DFT results

| formula | space group | theory | remark | computed onset–gap separation (E_onset − E_gap) [eV] | direct-transition absorption onset at α = 10 × 10⁴ cm⁻¹ [eV] | α_direct at λ = 589 nm [per μm] | ideal solar cell efficiency η (thickness L = 0.5 μm, direct absorption) [%] |
|---|---|---|---|---|---|---|---|
| Ba3 Mn1 O9 Sb2 | P3̄m1 | r2SCAN+U shifted to the HSE06 gap | - | 0.88 | 3.50 | 1.9 | 10.8 |
| Fr4 K1 P4 | Cm | r2SCAN+rVV10 shifted to the HSE06 gap | - | 0.22 | 0.79 | 9.9 | 14.3 |
| Br2 Cl2 Pd1 Tl2 | Cmmm | r2SCAN+rVV10 shifted to the HSE06 gap | - | 1.66 | 3.89 | 0.00 | 3.3 |
| Cr1 O6 Sc1 Sr2 | C2/m | r2SCAN+U shifted to the HSE06 gap | - | 0.24 | 1.63 | 12 | 24.6 |
| At1 Ba2 Bi1 | R3̄m | r2SCAN shifted to the HSE06 gap + spin-orbit coupling | - | 0.22 | 1.74 | 17 | 24.5 |
| Ca3PdSb2 | Pnma | r2SCAN+rVV10 shifted to the HSE06 gap | - | 0.23 | 1.57 | 24 | 16.6 |
| Cs3 Ho1 Sb2 | Ibam | r2SCAN+rVV10 shifted to the HSE06 gap | 4f levels left out | 0.37 | 2.26 | 4.4 | 20.1 |
| NaTlO2 | R-3m | r2SCAN shifted to the HSE06 gap | - | 0.72 | 3.09 | 0.16 | 10.9 |